Calculated properties

Calculations on RbHgICl2 (space group Pmmn) with r2SCAN+rVV10 shifted to the HSE06 gap yield an a-axis refractive index at 589 nm of 1.83, a refractive index for 589 nm light polarised parallel to the b-axis of 1.96 and an index of refraction along c at a wavelength of 589 nm of 2.22.
With r²SCAN, we obtain for monoclinic CGe$_2$Mn$_2$ScY (space group Cm, no. 8) a second-order elastic constant C$_{44}$ of 85.2 GPa, a second-order elastic constant C$_{55}$ of 69.1 GPa, a second-order elastic constant C$_{66}$ of 59.5 GPa, a second-order elastic constant C$_{15}$ of 10.6 GPa, a second-order elastic constant C$_{25}$ of 5.4 GPa and a second-order elastic constant C$_{35}$ of -6.4 GPa.
With r²SCAN, we obtain for orthorhombic LaAlGe$_2$ (lanthanum aluminum germanide) (space group Cmcm, no. 63) a bare intraband plasma frequency ħω_p of 5.33 eV, a minimum principal-axis bare plasma energy ħω_p,min of 2.72 eV, a lowest-energy plasmon of 13.92 eV, a plasmonic figure of merit −ε′/ε″ at 633 nm of 0.00, an opaque-surface solar absorptance α$_{sol}$ of 38 % and a visible light transmission (VLT) through a 10 nm film of 20 %.
Calculations on rhombohedral La$_3$In$_3$ZrTe$_8$ (lanthanum indium zirconium telluride) (space group R-3m, no. 166) with r²SCAN yield a bulk elastic modulus of 24 GPa.
With r²SCAN, we obtain for trigonal GaO$_3$Si (space group P-31m, no. 162) (for T = 300 K) a 50% quantile of the κ$_L$-weighted phonon frequency distribution for a 100 nm grain size of 116 1/cm and a 90% quantile of the κ$_L$-weighted phonon frequency distribution for a 100 nm grain size of 377 1/cm.
Calculations on La3RhPdPtSn3 (space group P-6) with r²SCAN yield a Pd 4d orbital occupancy per atom of 9.2, an occupied Pd 4d band centre relative to E$_F$ of -3.28 eV, a Pt 5d orbital occupancy per atom of 8.9, an occupied Pt 5d band centre relative to E$_F$ of -3.41 eV, a Sn 5s orbital occupancy per atom of 1.3 and an occupied Sn 5s band centre relative to E$_F$ of -7.44 eV.
With r²SCAN, we obtain for Fr3RbF4 (space group Cmmm) a r2SCAN band gap without spin-orbit coupling of 5.23 eV.
Calculations on tetragonal Ba$_{10}$Bi$_4$O$_3$ (barium bismuth oxide) (space group I4/mmm, no. 139) with r²SCAN (remark: with spin-orbit coupling) yield an energy relative to competing phases of 41 meV per atom.